| compound | space group | method | result |
|---|---|---|---|
| rhombohedral Rb4PoS | No. 166 | r2SCAN+rVV10 | cell volume (hexagonal axes, Z = 3) 821.3 Å³; volume per atom 45.63 Å³ |
| orthorhombic PbZnSSe | No. 25 | GGA-PBEsol | unit cell volume (4 atoms) 99.73 Å³ |
| monoclinic InGa3N3Sb | No. 8 | AM05 | unit cell volume (Z = 2) 304.0 Å³ |
| hexagonal BaCaV2O6 | No. 187 | PET-OMat-S (machine-learned potential) | conventional cell volume 134.6 Å³; number of formula units Z 1 |